First-principles data

Q: What does r²SCAN give for Cd(In) in BaMgPt2In in No. 119 (1 in 5)?
A: The energy of substitution is 0.45 eV.

Q: What does r²SCAN give for Co3PdCu4 in No. 123?
A: The formation enthalpy is 0.00 eV atom⁻¹.